First-principles data

At the DFT (r2SCAN) level, Nb5Mo intermetallic in Cmmm shows a unit cell volume of 210.6 Å³, a number of formula units Z of 2 and a volume per atom of 17.55 Å³.
At the PET-MAD-S 1.6 (machine-learned potential) level, RbKN2F in C2/m shows a unit cell volume (20 atoms) of 397.7 Å³.
According to DFT (r2SCAN), Si9O17 in P31 has a unit cell volume (78 atoms) of 986.7 Å³.
According to r2SCAN+rVV10, the cesium mercury niobium chloride Cs2HgNbCl6 in C2/m has a unit cell volume (40 atoms) of 1508 Å³.